Task: estimate the DFT-PBE result for BGaP2 (P-4m2).
Answer: volume of the conventional unit cell (4 atoms) 64.59 Å³ and volume per atom 16.15 Å³

Task: estimate the PET-OMAD-S (machine-learned potential) result for In₈P₃As₄Sb (#6).
Answer: volume of the conventional unit cell (16 atoms) 445.9 Å³

Task: estimate the DFT-PBEsol result for the Ga-Bi compound GaBi (#225).
Answer: volume of the conventional unit cell 204.0 Å³ and number of atoms in the cell 8

Q: What does r2SCAN+U+rVV10 give for the lithium calcium manganese iodide Li₂CaMnI₆ (#146)?
A: The volume of the conventional unit cell (hexagonal axes) is 985.2 Å³ and the number of atoms in the cell is 30.

Task: estimate the DFT-HSE06 result for the Sr-Zr-Cu-Zn compound SrZrCu₂Zn₂ (#164).
Answer: volume of the conventional unit cell 122.6 Å³, number of atoms in the cell 6 and volume per atom 20.43 Å³

Q: What does r2SCAN+D3(BJ) give for C₆H₁₈B₃Cl₆N₃Ge₃ (#161)?
A: The volume of the conventional unit cell (hexagonal axes) is 3036 Å³ and the number of formula units Z is 6.

Q: What does DFT-PBEsol give for Ti3Ru4Al (Pmmm)?
A: The volume of the conventional unit cell (Z = 1) is 111.1 Å³.

Task: estimate the rigid-ion Morse (force field) result for CoNiTi2O6 (R3).
Answer: volume of the conventional unit cell (hexagonal axes, 30 atoms) 314.8 Å³

Q: What does DFT-PBEsol give for the La-Ti-Ga compound LaTi₂Ga₂ (#139)?
A: The volume of the conventional unit cell (Z = 2) is 205.6 Å³.

Task: estimate the r2SCAN+D3(BJ) result for the ruthenium tungsten oxide RuWO₄ (#109).
Answer: volume of the conventional unit cell (Z = 4) 260.5 Å³

Q: What does r2SCAN+U+rVV10 give for the niobium molybdenum oxide NbMo₂O₆ (#102)?
A: The volume of the conventional unit cell is 211.7 Å³ and the number of atoms in the cell is 18.

Q: What does DFT-HSE06 give for the nickel palladium chloride Ni₂PdCl₆ (#164)?
A: The volume of the conventional unit cell (Z = 1) is 217.0 Å³.

Task: estimate the DFT-PBEsol result for the hafnium tantalum antimonide HfTa₃Sb₄ (#146).
Answer: volume of the conventional unit cell (hexagonal axes, Z = 3) 478.0 Å³

Task: estimate the DFT-r2SCAN result for the copper molybdenum oxide Cu₂Mo₂O₅ (#166).
Answer: volume of the conventional unit cell (hexagonal axes, Z = 3) 308.1 Å³ and volume per atom 11.41 Å³

Q: What does DFT-PBE give for the barium titanium oxide BaTiO₃ (#38)?
A: The volume of the conventional unit cell (Z = 2) is 136.9 Å³.

Q: What does DFT-r2SCAN give for Cu2ZrS3 (Pmma)?
A: The volume of the conventional unit cell (12 atoms) is 216.7 Å³.